At the r2SCAN level, ScFe4P12 (scandium iron phosphide) (space group Im-3) shows an unscreened Drude plasma energy of 1.59 eV, an energy of the lowest-lying plasmon of 22.06 eV, a solar absorptance αs (opaque) of 56 %, a luminous transmittance of a 10 nm thick film of 27 % and a ⟨ε2^inter⟩ (800–2500 nm) of 9.3.